First-principles data

* AlAg$_{2}$Ca (Pnma): r2SCAN meta-GGA mean Bader charge (Ca) 1.40 e, mean Bader charge (Ag) -1.14 e, mean Bader charge (Al) 0.88 e
* Ta$_{3}$As (Pm$\bar{3}$n): BEEF-vdW formation energy -0.12 eV/atom
* Ba2Ti3O8 (C2/m): r2SCAN meta-GGA field gradient Vzz (Ba) -22.7 ×10²¹ V/m², field gradient's asymmetry (Ba) 0.31, quadrupole coupling size (Ba) 129 MHz, highest NQR line (Ba) 65.8 MHz
* Sm3Cu2CmO8 (P4mm): HSE06 hybrid DFT (remark: 4f levels left out) calculated least direct gap 2.21 eV